| formula | space group | method | result |
|---|---|---|---|
| NiIr7 | Fm-3m | DFT-r2SCAN | unit cell volume (Z = 4) 445.0 Å³ |
| KMnCl3 | Pm-3m | r2SCAN+U | unit-cell volume 126.9 Å³; number of formula units Z 1 |
| Lu2Ba3O6 | I4/mmm | r2SCAN+rVV10 | unit-cell volume 390.5 Å³; number of formula units Z 2 |
| ordered Ge0.2Si0.8 | C2/m | PET-OMat-S (machine-learned potential) | unit cell volume (20 atoms) 419.7 Å³; volume per atom 20.99 Å³ |